monoclinic TlYP2Se6 (P21) by r²SCAN+rVV10 -> mean energy of the filled selenium 4p states measured from the valence band edge -2.58 eV
CsHgSbTe3 (Cmc21) by r²SCAN+rVV10 shifted to the HSE06 gap -> calculated E_onset − E_g 0.32 eV, direct optical absorption coefficient α at λ = 589 nm 16 per μm, ideal solar cell efficiency for a 0.5 μm thick absorber with direct absorption only 18.6 %